Computed values

compound & symmetry & method & total spin moment per formula unit [μB] \\
\hline
LaRuRh$_{2}$Si$_{2}$ & Imma & DFT (LDA) & 0.00 \\